Computed values

wurtzite CdSe (P63mc); r2SCAN meta-GGA; average total dielectric constant (electronic + ionic): 9.6; average polar phonon energy: 26 meV; mean energy of the phonon modes ⟨E_ph⟩: 15 meV; vs experiment: static permittivity = 10 (labelled high frequency)